Within r2SCAN0, BaSr3Te2Br4 (space group Pm) is found to have a computed E_gap of 4.46 eV.
Within optB88-vdW, ZrAgZn (space group P-6m2) is found to have a N(E) within ~0.4 eV of E_F of 0.560 states/eV per atom.
Within r2SCAN+rVV10, C₂₂H₂₄N₂O₆ (space group P-1) is found to have an energy above the hull (EAH) of 147 meV atom⁻¹, a cohesive energy of 4.97 eV per atom and a ρ of 1.56 g/cm3.
Within r2SCAN+U+rVV10, CoLaCsCl₆ (space group C2) is found to have a nearest-neighbour bond length d(Co–Cl) of 2.47 angstrom, a nearest-neighbour bond length d(La–Cl) of 2.78 angstrom and a nearest-neighbour bond length d(Cs–Cl) of 3.42 angstrom.
MnCrSb2O8 (space group Cmmm) was studied in r2SCAN+U, where its c_v at 298 K equals 0.449 J/g·K.
The (010) surface of Ag2CdGeS4 (space group Pmn21) (ending in Ag2S2 over GeS, from the bulk band edges) was studied in HSE06, where its VBM depth below vacuum equals 6.12 eV.
AuPt₂Ti (space group P4/mmm) was studied in r2SCAN, where its g(E_F) equals 0.39 per eV per atom.
MgZrIrPt (space group I-4m2) was studied in r2SCAN, where its absolute value of the nuclear quadrupole coupling constant of zirconium equals 8.52 MHz and its highest ν_NQR(Zr) equals 2.56 MHz.
Within r2SCAN+U+rVV10, WTeCl9 (space group P-1) is found to have a paramagnetic Curie temperature θ_p of 12 K.
Hole transport in Al₅O₃N₃ (space group Pmm2) was studied in HSE06+SOC, where its 600 K Seebeck coefficient when doped to 1e+18 carriers per cubic centimeter equals 757 μV/K, its 600 K Seebeck coefficient when doped to 1e+19 carriers per cubic centimeter equals 559 μV/K, its 600 K Seebeck coefficient when doped to 1e+20 carriers per cubic centimeter equals 359 μV/K and its 600 K Seebeck coefficient when doped to 1e+21 carriers per cubic centimeter equals 152 μV/K.
La8Ge3AsTe4 (space group R-3m) was studied in r2SCAN+rVV10, where its formation enthalpy equals -1.61 eV per atom.
FeLa₃Sb (space group Pm-3m) was studied in r2SCAN+rVV10, where its ω_p equals 4.79 eV, its r.m.s. Fermi speed equals 6.02 ×10⁵ m/s and its ρ_0λ product equals 13.2 ×10⁻¹⁶ Ω m².
Within optB86b-vdW, ordered Cd₀.₅Hg₀.₅BiAs (space group Pm) is found to have a computed E_gap of 0.00 eV.
Pt₂VMg (space group P4/mmm) was studied in r2SCAN, where its worst-axis resistivity scaling figure of merit ρ_0 × λ equals 19.3 ×10⁻¹⁶ Ω m².
Within HSE06, a Ni dopant on a Mo site (Ni_Mo) in molybdenite (MoS₂) (space group P6₃/mmc) (remark: The perfect crystal gains by a distortion that a defect or a carrier set off in another calculation, so it is probably unstable at 0 K, and these numbers are for the undistorted form) is found to have a ZPL of the conduction-band-to-defect transition (initial charge state 0) of 0.82 eV, a lattice reorganization energy λ (e⁻ capture, initial q = 0) of 0.07 eV, a vertical emission energy for radiative electron capture by the 0 state of 0.75 eV and an emission FWHM at room temperature for electron capture in charge state 0 of 0.14 eV.
Within r2SCAN+rVV10 with HSE06 band edges, Fd-3m ZnCr2O4(100) on F-43m AlAs(100), fit 2 is found to have a VBO (ZnCr₂O₄ − AlAs) of -1.24 eV and a CBO (ZnCr₂O₄ − AlAs) of 1.03 eV.